Q: What does r²SCAN+U give for triclinic KCu2SnF8 in P-1, no. 2?
A: The EFG tensor eigenvalue Vzz for K is -2.78 ×10²¹ V/m², the electric field gradient asymmetry η at the potassium nucleus is 0.92, the abs(CQ) for K is 4.05 MHz, the highest nuclear quadrupole resonance frequency of potassium is 2.29 MHz, the EFG tensor eigenvalue Vzz for Cu is -6.80 ×10²¹ V/m² and the electric field gradient asymmetry η at the copper nucleus is 0.98.

Task: estimate the r²SCAN result for tetragonal Sr2Ni3RhAs4 in P-4m2, no. 115.
Answer: EFG tensor eigenvalue Vzz for Sr -0.50 ×10²¹ V/m², electric field gradient asymmetry η at the strontium nucleus 0.50, abs(CQ) for Sr 3.70 MHz, highest nuclear quadrupole resonance frequency of strontium 0.604 MHz, EFG tensor eigenvalue Vzz for Rh -3.56 ×10²¹ V/m² and electric field gradient asymmetry η at the rhodium nucleus 0.00

Q: What does r²SCAN+rVV10 give for CsAcTiS4 in P21/m?
A: The EFG tensor eigenvalue Vzz for Ti is -3.09 ×10²¹ V/m², the electric field gradient asymmetry η at the titanium nucleus is 0.12, the abs(CQ) for Ti is 18.4 MHz and the highest nuclear quadrupole resonance frequency of titanium is 3.95 MHz.

Q: What does r²SCAN+rVV10 give for monoclinic Na3YBi2Te6 in C2/m, no. 12?
A: The EFG tensor eigenvalue Vzz for Y is 0.42 ×10²¹ V/m², the electric field gradient asymmetry η at the yttrium nucleus is 0.70, the EFG tensor eigenvalue Vzz for Bi is -1.79 ×10²¹ V/m², the electric field gradient asymmetry η at the bismuth nucleus is 0.10, the abs(CQ) for Bi is 18.2 MHz and the highest nuclear quadrupole resonance frequency of bismuth is 3.04 MHz.

Task: estimate the r²SCAN result for orthorhombic MnCu4Au in Pmmm, no. 47.
Answer: EFG tensor eigenvalue Vzz for Mn -1.30 ×10²¹ V/m², abs(CQ) for Mn 10.4 MHz and highest nuclear quadrupole resonance frequency of manganese 3.10 MHz

Task: estimate the r²SCAN result for tetragonal Sr5Ag4Zn in P4/mmm, no. 123.
Answer: EFG tensor eigenvalue Vzz for Zn 0.58 ×10²¹ V/m², electric field gradient asymmetry η at the zinc nucleus 0.00, abs(CQ) for Zn 1.70 MHz and highest nuclear quadrupole resonance frequency of zinc 0.510 MHz

Q: What does r²SCAN+U give for monoclinic CaLaMnFeO6 in Pc, no. 7?
A: The EFG tensor eigenvalue Vzz for Ca is -1.96 ×10²¹ V/m², the electric field gradient asymmetry η at the calcium nucleus is 0.41, the abs(CQ) for Ca is 1.93 MHz, the highest nuclear quadrupole resonance frequency of calcium is 0.407 MHz, the EFG tensor eigenvalue Vzz for La is -9.55 ×10²¹ V/m² and the electric field gradient asymmetry η at the lanthanum nucleus is 0.53.

Q: What does r²SCAN+rVV10 give for C16H13NO3 in P-1?
A: The EFG tensor eigenvalue Vzz for N is -9.07 ×10²¹ V/m², the electric field gradient asymmetry η at the nitrogen nucleus is 0.17, the abs(CQ) for N is 4.48 MHz and the highest nuclear quadrupole resonance frequency of nitrogen is 3.55 MHz.

Q: What does r²SCAN give for orthorhombic MnFeIrGe in Pmn2_1, no. 31?
A: The EFG tensor eigenvalue Vzz for Ge is 1.15 ×10²¹ V/m², the electric field gradient asymmetry η at the germanium nucleus is 0.68, the abs(CQ) for Ge is 5.45 MHz and the highest nuclear quadrupole resonance frequency of germanium is 0.873 MHz.

Task: estimate the r²SCAN+rVV10 result for C10H19NO6 in P1.
Answer: EFG tensor eigenvalue Vzz for N -10.5 ×10²¹ V/m², electric field gradient asymmetry η at the nitrogen nucleus 0.06, abs(CQ) for N 5.18 MHz and highest nuclear quadrupole resonance frequency of nitrogen 3.95 MHz

Q: What does r²SCAN give for hexagonal BaRh6Bi4 in P-6m2, no. 187?
A: The EFG tensor eigenvalue Vzz for Ba is -1.48 ×10²¹ V/m², the electric field gradient asymmetry η at the barium nucleus is 0.00, the abs(CQ) for Ba is 8.43 MHz and the highest nuclear quadrupole resonance frequency of barium is 4.22 MHz.

Task: estimate the r²SCAN result for tetragonal SrIrSn5 in P4/mmm, no. 123.
Answer: EFG tensor eigenvalue Vzz for Sr 2.95 ×10²¹ V/m², electric field gradient asymmetry η at the strontium nucleus 0.00, abs(CQ) for Sr 21.8 MHz and highest nuclear quadrupole resonance frequency of strontium 3.63 MHz

Task: estimate the r²SCAN+rVV10 result for triclinic C14H13CuN5O2 in P-1, no. 2.
Answer: EFG tensor eigenvalue Vzz for Cu 2.71 ×10²¹ V/m², electric field gradient asymmetry η at the copper nucleus 0.39, abs(CQ) for Cu 14.4 MHz and highest nuclear quadrupole resonance frequency of copper 7.38 MHz

Q: What does r²SCAN+U give for LiMnHP2O7 in P-1?
A: The EFG tensor eigenvalue Vzz for Li is -0.137 ×10²¹ V/m², the electric field gradient asymmetry η at the lithium nucleus is 0.33, the abs(CQ) for Li is 0.133 MHz, the highest nuclear quadrupole resonance frequency of lithium is 0.068 MHz, the EFG tensor eigenvalue Vzz for Mn is -3.60 ×10²¹ V/m² and the electric field gradient asymmetry η at the manganese nucleus is 0.81.

Q: What does r²SCAN give for orthorhombic TaSnSb in Fddd, no. 70?
A: The EFG tensor eigenvalue Vzz for Sb is -13.0 ×10²¹ V/m², the electric field gradient asymmetry η at the antimony nucleus is 0.96, the abs(CQ) for Sb is 171 MHz and the highest nuclear quadrupole resonance frequency of antimony is 45.5 MHz.

Task: estimate the r²SCAN result for hexagonal ScTiSi in P-62m, no. 189.
Answer: EFG tensor eigenvalue Vzz for Sc -0.91 ×10²¹ V/m², electric field gradient asymmetry η at the scandium nucleus 0.74, abs(CQ) for Sc 4.83 MHz, highest nuclear quadrupole resonance frequency of scandium 0.973 MHz, EFG tensor eigenvalue Vzz for Ti -2.39 ×10²¹ V/m² and electric field gradient asymmetry η at the titanium nucleus 0.14

Task: estimate the r²SCAN+rVV10 result for rhombohedral BaSrCuAl in R3m, no. 160.
Answer: EFG tensor eigenvalue Vzz for Ba -6.21 ×10²¹ V/m², electric field gradient asymmetry η at the barium nucleus 0.00, abs(CQ) for Ba 35.4 MHz, highest nuclear quadrupole resonance frequency of barium 17.7 MHz, EFG tensor eigenvalue Vzz for Cu 4.36 ×10²¹ V/m² and electric field gradient asymmetry η at the copper nucleus 0.00

Q: What does r²SCAN give for hexagonal MgFe3Ru3P4 in P-6m2, no. 187?
A: The EFG tensor eigenvalue Vzz for Mg is -0.47 ×10²¹ V/m², the electric field gradient asymmetry η at the magnesium nucleus is 0.07, the abs(CQ) for Mg is 2.27 MHz, the highest nuclear quadrupole resonance frequency of magnesium is 0.679 MHz, the EFG tensor eigenvalue Vzz for Fe is -4.08 ×10²¹ V/m² and the electric field gradient asymmetry η at the iron nucleus is 0.17.

Task: estimate the r²SCAN result for tetragonal Sc3HfCu2 in P4/mmm, no. 123.
Answer: EFG tensor eigenvalue Vzz for Cu -0.43 ×10²¹ V/m², electric field gradient asymmetry η at the copper nucleus 0.00, abs(CQ) for Cu 2.29 MHz and highest nuclear quadrupole resonance frequency of copper 1.15 MHz

Task: estimate the r²SCAN+rVV10 result for tetragonal Zn2SnTe4 in P-42m, no. 111.
Answer: EFG tensor eigenvalue Vzz for Te 42.0 ×10²¹ V/m² and electric field gradient asymmetry η at the tellurium nucleus 0.58

Task: estimate the r²SCAN result for orthorhombic Sr2Pd2GaAl in Ibam, no. 72.
Answer: EFG tensor eigenvalue Vzz for Al 0.71 ×10²¹ V/m², electric field gradient asymmetry η at the aluminum nucleus 0.79, abs(CQ) for Al 2.53 MHz and highest nuclear quadrupole resonance frequency of aluminum 0.693 MHz

Task: estimate the r²SCAN+rVV10 result for C12H14N2O2S in P21.
Answer: EFG tensor eigenvalue Vzz for S 21.7 ×10²¹ V/m², electric field gradient asymmetry η at the sulfur nucleus 0.47, abs(CQ) for S 36.4 MHz and highest nuclear quadrupole resonance frequency of sulfur 18.9 MHz

Q: What does r²SCAN give for orthorhombic CdBeSe2 in Pmc2_1, no. 26?
A: The EFG tensor eigenvalue Vzz for Cd is -4.63 ×10²¹ V/m², the electric field gradient asymmetry η at the cadmium nucleus is 0.44, the EFG tensor eigenvalue Vzz for Be is -0.093 ×10²¹ V/m², the electric field gradient asymmetry η at the beryllium nucleus is 0.83, the abs(CQ) for Be is 0.119 MHz and the highest nuclear quadrupole resonance frequency of beryllium is 0.066 MHz.

Task: estimate the r²SCAN+rVV10 result for triclinic C9H10Cl2CuN2 in P-1, no. 2.
Answer: EFG tensor eigenvalue Vzz for Cu -11.2 ×10²¹ V/m², electric field gradient asymmetry η at the copper nucleus 0.11, abs(CQ) for Cu 59.6 MHz and highest nuclear quadrupole resonance frequency of copper 29.9 MHz

Q: What does r²SCAN give for monoclinic PTO in C2/c, no. 15?
A: The EFG tensor eigenvalue Vzz for Pb is -29.5 ×10²¹ V/m² and the electric field gradient asymmetry η at the lead nucleus is 0.26.

Q: What does r²SCAN+U+rVV10 give for BiCu3O2(SeO3)2I in Pmmn?
A: The EFG tensor eigenvalue Vzz for I is -16.3 ×10²¹ V/m², the electric field gradient asymmetry η at the iodine nucleus is 0.25, the abs(CQ) for I is 272 MHz and the highest nuclear quadrupole resonance frequency of iodine is 80.5 MHz.

Q: What does r²SCAN give for Pt2Te in P63/mmc?
A: The EFG tensor eigenvalue Vzz for Te is -2.20 ×10²¹ V/m² and the electric field gradient asymmetry η at the tellurium nucleus is 0.00.

Task: estimate the r²SCAN+U result for trigonal SrPuIrO6 in P-31c, no. 163.
Answer: EFG tensor eigenvalue Vzz for Sr -4.06 ×10²¹ V/m², electric field gradient asymmetry η at the strontium nucleus 0.46, abs(CQ) for Sr 30.0 MHz, highest nuclear quadrupole resonance frequency of strontium 4.91 MHz, EFG tensor eigenvalue Vzz for O 7.90 ×10²¹ V/m² and electric field gradient asymmetry η at the oxygen nucleus 0.96

Q: What does r²SCAN give for rhombohedral Li3CmSe3 in R-3, no. 148?
A: The EFG tensor eigenvalue Vzz for Li is -0.029 ×10²¹ V/m², the electric field gradient asymmetry η at the lithium nucleus is 0.35, the abs(CQ) for Li is 0.028 MHz, the highest nuclear quadrupole resonance frequency of lithium is 0.014 MHz, the EFG tensor eigenvalue Vzz for Se is 3.04 ×10²¹ V/m² and the electric field gradient asymmetry η at the selenium nucleus is 0.54.

Task: estimate the r²SCAN result for ZrOsGe in P-62m.
Answer: EFG tensor eigenvalue Vzz for Zr -3.49 ×10²¹ V/m², electric field gradient asymmetry η at the zirconium nucleus 0.34, abs(CQ) for Zr 14.9 MHz and highest nuclear quadrupole resonance frequency of zirconium 4.36 MHz

Task: estimate the r²SCAN result for tetragonal Sr2Au3Ga4Sn in P-4m2, no. 115.
Answer: EFG tensor eigenvalue Vzz for Sr 2.96 ×10²¹ V/m², electric field gradient asymmetry η at the strontium nucleus 0.47, abs(CQ) for Sr 21.8 MHz, highest nuclear quadrupole resonance frequency of strontium 3.57 MHz, EFG tensor eigenvalue Vzz for Sn -15.8 ×10²¹ V/m² and electric field gradient asymmetry η at the tin nucleus 0.00

Q: What does r²SCAN give for monoclinic NaBa4B10O18BrF2 in P2_1/c, no. 14?
A: The EFG tensor eigenvalue Vzz for Na is -1.68 ×10²¹ V/m², the electric field gradient asymmetry η at the sodium nucleus is 0.36, the abs(CQ) for Na is 4.21 MHz, the highest nuclear quadrupole resonance frequency of sodium is 2.15 MHz, the EFG tensor eigenvalue Vzz for Br is -9.07 ×10²¹ V/m² and the electric field gradient asymmetry η at the bromine nucleus is 0.18.